When RbRu2(P2O7)2 (P-1) is calculated with r2SCAN, the formation energy per atom is -2.02 eV atom⁻¹.
We ran r2SCAN+U on LiMoO2 (R-3m) and found that its formation energy per atom is -2.06 eV atom⁻¹.
When Ca2AgZn (P4/mmm) is calculated with r2SCAN, the formation energy per atom is -0.24 eV atom⁻¹.
We ran r2SCAN on pyrochlore Hg2Nb2O7 and found that its formation energy per atom is -2.00 eV atom⁻¹.